Within r²SCAN+rVV10, chloromagnesite (MgCl2) is found to have a shear modulus μ of 14.0 GPa, a Young's modulus (Y) of 35.2 GPa, a Poisson's ratio ν of 0.25, a crystal density of 2.38 g cm⁻³, a K of 20.0 GPa and an A_U of 4.0. Experiment gives MgCl2 (R-3m) a density of 2.325 g/cm³ (hexagonal, observed).